Task: give the experimental result for BaWO4 (scheelite, I41/a, Z = 4, 303 K, X-ray powder diffraction).
Answer: volume of the conventional unit cell 400.7 Å³